CoF5Sr [P2_1/c, no. 14] by Boltzmann equation in r²SCAN+U -> relative contribution of phonon coherences to the lattice thermal conductivity at 300 K (BTE, r2SCAN+U) 50.44 %, mean phonon Γ/ω (r2SCAN+U, 300 K) 5.4 %